Computed values

1. Hf4CN (#74): r2SCAN partial DOS of Hf 5d states at EF per eV and Hf atom 0.83, partial DOS of C 2p states at EF per eV and C atom 0.056, partial DOS of N 2p states at EF per eV and N atom 0.053
2. Sr2Ir2In (Immm): r2SCAN partial DOS of Sr 4d states at EF per eV and Sr atom 0.19, partial DOS of Ir 5d states at EF per eV and Ir atom 0.43, partial DOS of In 5s states at EF per eV and In atom 0.015, partial DOS of In 5p states at EF per eV and In atom 0.29
3. PtIr2Ge4 (#12): r2SCAN partial DOS of Ir 5d states at EF per eV and Ir atom 0.27, partial DOS of Pt 5d states at EF per eV and Pt atom 0.12, partial DOS of Ge 4s states at EF per eV and Ge atom 0.028, partial DOS of Ge 4p states at EF per eV and Ge atom 0.23
4. Pu2ThNa3Se6 (#12): r2SCAN+rVV10 partial DOS of Th 6d states at EF per eV and Th atom 0.37, partial DOS of Th 5f states at EF per eV and Th atom 0.13, partial DOS of Pu 6d states at EF per eV and Pu atom 0.19, partial DOS of Pu 5f states at EF per eV and Pu atom 3.53, partial DOS of Se 4p states at EF per eV and Se atom 0.039
5. Al3CuLa2 (#194): r2SCAN partial DOS of La 5d states at EF per eV and La atom 0.75, partial DOS of La 4f states at EF per eV and La atom 0.083, partial DOS of Cu 3d states at EF per eV and Cu atom 0.12, partial DOS of Al 3p states at EF per eV and Al atom 0.29
6. PtBaP2 (#10): r2SCAN partial DOS of Ba 5d states at EF per eV and Ba atom 0.12, partial DOS of Pt 5d states at EF per eV and Pt atom 0.032, partial DOS of P 3p states at EF per eV and P atom 0.064
7. GaIrSc (#189): r2SCAN partial DOS of Sc 3d states at EF per eV and Sc atom 0.67, partial DOS of Ir 5d states at EF per eV and Ir atom 0.38, partial DOS of Ga 4s states at EF per eV and Ga atom 0.042, partial DOS of Ga 4p states at EF per eV and Ga atom 0.51
8. Ga3In3Sc2 (#47): r2SCAN partial DOS of Sc 3d states at EF per eV and Sc atom 0.63, partial DOS of In 5s states at EF per eV and In atom 0.079, partial DOS of In 5p states at EF per eV and In atom 0.23, partial DOS of Ga 4s states at EF per eV and Ga atom 0.12, partial DOS of Ga 4p states at EF per eV and Ga atom 0.23
9. Zr2NbIn (P4/mmm): r2SCAN partial DOS of Zr 4d states at EF per eV and Zr atom 0.74, partial DOS of Nb 4d states at EF per eV and Nb atom 1.27, partial DOS of In 5s states at EF per eV and In atom 0.018, partial DOS of In 5p states at EF per eV and In atom 0.48
10. Sr2Ni3CuSi2 (P3m1): r2SCAN partial DOS of Sr 4d states at EF per eV and Sr atom 0.33, partial DOS of Ni 3d states at EF per eV and Ni atom 0.53, partial DOS of Cu 3d states at EF per eV and Cu atom 0.11, partial DOS of Si 3p states at EF per eV and Si atom 0.43
11. Ga2Rh6B (#225): r2SCAN partial DOS of Rh 4d states at EF per eV and Rh atom 0.75, partial DOS of Ga 4s states at EF per eV and Ga atom 0.21, partial DOS of Ga 4p states at EF per eV and Ga atom 0.11, partial DOS of B 2p states at EF per eV and B atom 0.16
12. Ga2Ru3Zr2 (#12): r2SCAN partial DOS of Zr 4d states at EF per eV and Zr atom 0.32, partial DOS of Ru 4d states at EF per eV and Ru atom 0.69, partial DOS of Ga 4s states at EF per eV and Ga atom 0.050, partial DOS of Ga 4p states at EF per eV and Ga atom 0.33
13. IrAsO4 (#109): r2SCAN partial DOS of Ir 5d states at EF per eV and Ir atom 0.98, partial DOS of As 4s states at EF per eV and As atom 0.041, partial DOS of As 4p states at EF per eV and As atom 0.018, partial DOS of O 2p states at EF per eV and O atom 0.14
14. CuAu12Zn7 (R-3): r2SCAN partial DOS of Cu 3d states at EF per eV and Cu atom 0.097, partial DOS of Au 5d states at EF per eV and Au atom 0.062, partial DOS of Zn 3d states at EF per eV and Zn atom 0.005
15. CuInZrTe3 (Cmcm): r2SCAN+rVV10 partial DOS of Cu 3d states at EF per eV and Cu atom 0.011, partial DOS of In 5s states at EF per eV and In atom 0.018, partial DOS of In 5p states at EF per eV and In atom 0.004, partial DOS of Zr 4d states at EF per eV and Zr atom 0.096, partial DOS of Te 5s states at EF per eV and Te atom 0.001, partial DOS of Te 5p states at EF per eV and Te atom 0.025
16. Ga5Mg6N (#167): r2SCAN partial DOS of Ga 4s states at EF per eV and Ga atom 0.055, partial DOS of Ga 4p states at EF per eV and Ga atom 0.38, partial DOS of N 2p states at EF per eV and N atom 0.085
17. ZnPt4Sc3 (#123): r2SCAN partial DOS of Sc 3d states at EF per eV and Sc atom 0.43, partial DOS of Pt 5d states at EF per eV and Pt atom 0.17, partial DOS of Zn 3d states at EF per eV and Zn atom 0.005
18. La2Ni3AgSn4 (P-4m2): r2SCAN partial DOS of La 5d states at EF per eV and La atom 0.64, partial DOS of La 4f states at EF per eV and La atom 0.089, partial DOS of Ni 3d states at EF per eV and Ni atom 0.57, partial DOS of Ag 4d states at EF per eV and Ag atom 0.067, partial DOS of Sn 5s states at EF per eV and Sn atom 0.039, partial DOS of Sn 5p states at EF per eV and Sn atom 0.33
19. Pt2MgSc (#123): r2SCAN partial DOS of Sc 3d states at EF per eV and Sc atom 0.39, partial DOS of Pt 5d states at EF per eV and Pt atom 0.13
20. Sc2Ni4AlSi3 (P-4m2): r2SCAN partial DOS of Sc 3d states at EF per eV and Sc atom 0.75, partial DOS of Ni 3d states at EF per eV and Ni atom 0.57, partial DOS of Al 3p states at EF per eV and Al atom 0.29, partial DOS of Si 3p states at EF per eV and Si atom 0.34
21. AgCa2GeSi2 (#69): r2SCAN partial DOS of Ca 3d states at EF per eV and Ca atom 0.16, partial DOS of Ag 4d states at EF per eV and Ag atom 0.014, partial DOS of Ge 4s states at EF per eV and Ge atom 0.003, partial DOS of Ge 4p states at EF per eV and Ge atom 0.088, partial DOS of Si 3p states at EF per eV and Si atom 0.14
22. Sc4SiSe2S (#10): r2SCAN partial DOS of Sc 3d states at EF per eV and Sc atom 0.65, partial DOS of Si 3p states at EF per eV and Si atom 0.087, partial DOS of Se 4p states at EF per eV and Se atom 0.067, partial DOS of S 3p states at EF per eV and S atom 0.041
23. Ir6YbSi4 (#187): r2SCAN partial DOS of Yb 5d states at EF per eV and Yb atom 0.25, partial DOS of Yb 4f states at EF per eV and Yb atom 3.87, partial DOS of Ir 5d states at EF per eV and Ir atom 0.40, partial DOS of Si 3p states at EF per eV and Si atom 0.13
24. Al5Ag2Ba (#71): r2SCAN partial DOS of Ba 5d states at EF per eV and Ba atom 0.35, partial DOS of Ag 4d states at EF per eV and Ag atom 0.061, partial DOS of Al 3p states at EF per eV and Al atom 0.28
25. Cu2CoSc5 (#55): r2SCAN partial DOS of Sc 3d states at EF per eV and Sc atom 0.84, partial DOS of Co 3d states at EF per eV and Co atom 0.35, partial DOS of Cu 3d states at EF per eV and Cu atom 0.12
26. Mo6V5Ti (#71): r2SCAN partial DOS of Ti 3d states at EF per eV and Ti atom 1.09, partial DOS of V 3d states at EF per eV and V atom 0.72, partial DOS of Mo 4d states at EF per eV and Mo atom 0.68
27. La5Sn2Bi (I4/mcm): r2SCAN partial DOS of La 5d states at EF per eV and La atom 0.80, partial DOS of La 4f states at EF per eV and La atom 0.069, partial DOS of Sn 5s states at EF per eV and Sn atom 0.008, partial DOS of Sn 5p states at EF per eV and Sn atom 0.17, partial DOS of Bi 6s states at EF per eV and Bi atom 0.006, partial DOS of Bi 6p states at EF per eV and Bi atom 0.060
28. IrCoTa (#194): r2SCAN partial DOS of Ta 5d states at EF per eV and Ta atom 0.32, partial DOS of Co 3d states at EF per eV and Co atom 0.75, partial DOS of Ir 5d states at EF per eV and Ir atom 0.50
29. ZnZr6Sc (#38): r2SCAN partial DOS of Sc 3d states at EF per eV and Sc atom 1.22, partial DOS of Zr 4d states at EF per eV and Zr atom 1.22, partial DOS of Zn 3d states at EF per eV and Zn atom 0.020
30. Zn3CuBa (#63): r2SCAN partial DOS of Ba 5d states at EF per eV and Ba atom 1.22, partial DOS of Cu 3d states at EF per eV and Cu atom 0.11, partial DOS of Zn 3d states at EF per eV and Zn atom 0.009
31. Pt2BaSb2 (#12): r2SCAN partial DOS of Ba 5d states at EF per eV and Ba atom 0.42, partial DOS of Pt 5d states at EF per eV and Pt atom 0.37, partial DOS of Sb 5s states at EF per eV and Sb atom 0.062, partial DOS of Sb 5p states at EF per eV and Sb atom 0.48
32. Ti3GaC (Pmmn): r2SCAN partial DOS of Ti 3d states at EF per eV and Ti atom 0.68, partial DOS of Ga 4s states at EF per eV and Ga atom 0.013, partial DOS of Ga 4p states at EF per eV and Ga atom 0.16, partial DOS of C 2p states at EF per eV and C atom 0.070